Simulation summary

At the HSE06 level, Na₄Mn₅O₁₂ in C2/c shows a calculated minimum vertical gap between the valence and conduction bands of 3.04 eV. At the r²SCAN level, ZnTiNb2O8 in P2 shows an αe of 5.23, an electron polaron stabilization energy of 420 meV and an average ħω_LO of 76 meV. According to r²SCAN, BaLu₂O₄ in Cmcm has an elastic shear modulus of 66 GPa and a tensile modulus of 170 GPa. According to r²SCAN, C15 Laves phase BaRh₂ has a bulk modulus of 105 GPa.